| Compound | Symmetry | Method | Result |
|---|---|---|---|
| Zr2Cr4Co3C3 | C2/c | r2SCAN | Cr–C nearest-neighbor distance 1.96 Å; Zr–C nearest-neighbor distance 2.27 Å; distance between nearest cobalt atoms 2.54 Å |
| BaHfSi2O7 | C2 | r2SCAN | Si–O nearest-neighbor distance 1.61 Å; Hf–O nearest-neighbor distance 2.04 Å; Ba–O nearest-neighbor distance 2.52 Å |
| PdBiSb | Pmn21 | r2SCAN+rVV10 | Pd–Sb nearest-neighbor distance 2.65 Å; Pd–Bi nearest-neighbor distance 2.75 Å |
| Cs3Ce2ThTe6 | C2/m | r2SCAN+rVV10 | Th–Te nearest-neighbor distance 3.16 Å; Ce–Te nearest-neighbor distance 3.24 Å; Cs–Te nearest-neighbor distance 3.77 Å |